Within PBEsol, MnCo2Mg3 (space group P4/mmm) (on the lattice of MnCo2Tl3) is found to have a total magnetic moment per atom of 1.0 μB/atom. hafnium tantalum yttrium oxide glass (Ta/(Hf+Ta+Y) = 0.26, Y/(Hf+Ta+Y) = 0.07) was studied in r2SCAN with HSE06's shift (remark: a learned potential made the glass), where its calculated Tauc bandgap E$_g$ equals 5.011 eV and its n(633 nm) equals 2.099. Within r²SCAN, cadmium orthoborate (space group P$\bar{1}$) is found to have a total magnetic moment per atom of 0.0 μB/atom. Experiment gives undoped Ta2O5 (phase not stated) a band gap of 3.9 eV. Mo substituting for Ta in Ta2O5 (space group Cmmm) (25% Mo) was studied in optB88-vdW, where its calculated largest E$_g$ near the Fermi energy equals 1.213 eV and its calculated energy gap between occupied and unoccupied states equals 0.000 eV.